Simulation summary

When C16H14Cu2I2N4S2 (P21/c) is calculated with r²SCAN+SOC, the r2SCAN gap with the coupling is 1.47 eV.
We ran r²SCAN+SOC on CsNa3Pa4O12 (Im-3) and found that its r2SCAN gap with the coupling is 2.82 eV.
We ran r²SCAN+SOC on Zn2SnTa2O8 (C2/c) and found that its r2SCAN gap with the coupling is 2.92 eV.
We ran r²SCAN+SOC on CsCdBrCl2 (P4/mmm) and found that its r2SCAN gap with the coupling is 1.99 eV.
When K6Be4O(CO3)6 (R-3) is calculated with r²SCAN+SOC, the r2SCAN gap with the coupling is 5.51 eV.
When Rb2SiSeS2 (C2/m) is calculated with r²SCAN+SOC, the r2SCAN gap with the coupling is 2.90 eV.
We ran r²SCAN+SOC on KSr2GaO4 (Cmcm) and found that its r2SCAN gap with the coupling is 2.84 eV.
When BiScO3 (C2/m) is calculated with r²SCAN+SOC, the r2SCAN gap with the coupling is 2.48 eV.
We ran r²SCAN+SOC on C6H8Br2HgN2 (P-1) and found that its r2SCAN gap with the coupling is 3.00 eV.
When HgZn2Se3 (Cc) is calculated with r²SCAN+SOC, the r2SCAN gap with the coupling is 0.80 eV.
When C8H4N8 (P21) is calculated with r²SCAN+SOC, the r2SCAN gap with the coupling is 3.16 eV.
We ran r²SCAN+SOC on C7H7KO6S (P-1) and found that its r2SCAN gap with the coupling is 3.60 eV.
We ran r²SCAN+SOC on CsCdAlCl6 (P312) and found that its r2SCAN gap with the coupling is 5.01 eV.
When C13H13ClFNO6 (P21) is calculated with r²SCAN+SOC, the r2SCAN gap with the coupling is 2.95 eV.
We ran r²SCAN+SOC on half-Heusler ZrCoSb and found that its r2SCAN gap with the coupling is 1.22 eV.
When half-Heusler TaCoSn (F-43m) is calculated with r²SCAN+SOC, the r2SCAN gap with the coupling is 1.19 eV.
When Ba3P2S8 (R-3m) is calculated with r²SCAN+SOC, the r2SCAN gap with the coupling is 2.04 eV.
We ran r²SCAN+SOC on C14H9Cl2NO (P21) and found that its r2SCAN gap with the coupling is 3.79 eV.
When RaThBi2 (R-3m) is calculated with r²SCAN+SOC, the r2SCAN gap with the coupling is 0.00 eV.
When Zr3Au4Sn4 (I-42m) is calculated with r²SCAN+SOC, the r2SCAN gap with the coupling is 0.47 eV.
We ran r²SCAN+SOC on ordered Cs0.5K0.5InI4 (R-3) and found that its r2SCAN gap with the coupling is 2.65 eV.
We ran r²SCAN+SOC on ordered Na0.5Li0.5CuI2 (I-42m) and found that its r2SCAN gap with the coupling is 2.29 eV.
When ScWN3 (R3c) is calculated with r²SCAN+SOC, the r2SCAN gap with the coupling is 1.70 eV.
When Ag2ScGaSe4 (I-4) is calculated with r²SCAN+SOC, the r2SCAN gap with the coupling is 1.78 eV.